Calculated properties

| crystal | space group | system | method | remark | volume change [%] |
|---|---|---|---|---|---|
| Co1 Fe1 Si1 | Pnma | under 7.5 GPa | PBEsol | doubtful: the cells may be in different spin or electronic states, so their differences needn't come from the stated change | -4.088 |
| Mg2 Pd9 Sc1 | R-3m | under 4 GPa | r²SCAN | - | -2.615 |